Computed values

Calculations on ordered CuTe<sub>0.2</sub>S<sub>0.8</sub> (P-3m1, no. 164) with r2SCAN+rVV10 yield a formation energy of -0.21 eV/atom.

With rSCAN, we obtain for Al<sub>3</sub>AuMg<sub>3</sub>Si<sub>2</sub> (P-62m, no. 189) (remark: doubtful: it includes the strain energy of another functional's geometry) a formation energy of -0.27 eV/atom.

With r2SCAN, we obtain for Bi<sub>3</sub>Zr<sub>10</sub>Sb<sub>3</sub> (P-62m, no. 189) a formation energy of -0.58 eV/atom.

With r2SCAN, we obtain for NbFeNiGa (I-4m2) a formation energy of -0.14 eV/atom.